## Ag3Bi3MnSe8 in R-3m, no. 166, calculated at 300 K
r²SCAN+rVV10 results
median free path (heat carriers): 4.7 nm
median speed (heat carriers): 1.4 km/s
median lifetime (heat carriers): 3.2 ps

## Ga3AlNAs3 in P3m1
HSE results
volume: 19.9 Å³ per atom

## Ta4NiGa in P4/mcc
r²SCAN results
excess of the states just below the Fermi level over those just above: -29.1 %
density of states on the side that has fewer: 0.45 per eV per atom

## double perovskite Sr2ZnUO6
r²SCAN results
electrons per atom (filled shells, O 2p): 4.9
band centre from the valence band top (filled shells, O 2p): -2.21 eV

## Th2Se5 in Pbcn, no. 60
r²SCAN results
electrons per atom (filled shells, Th 6d): 2.3
electrons per atom (filled shells, Th 5f): 0.6
band centre from the valence band top (filled shells, Th 5f): -2.03 eV
electrons per atom (filled shells, Se 4p): 4.4
band centre from the valence band top (filled shells, Se 4p): -3.00 eV

## Sc2MoMn3 in C2/m, no. 12
r²SCAN results
elastic constant (C46): 9.4 GPa

## LaNi4Al in P-6m2, no. 187
r²SCAN results
quadrupole coupling size (Al): 11.0 MHz
highest NQR line (Al): 3.31 MHz

## mullite-type BiMn2O5, calculated at 300 K
r²SCAN+U results
lattice thermal conductivity (a): 4.5 W/(m K)
lattice thermal conductivity (b): 5.9 W/(m K)
lattice thermal conductivity (c): 5.9 W/(m K)